Calculated properties

* Si₃Ta₂ (#12): PBEsol conventional cell volume 148.7 Å³, number of formula units Z 2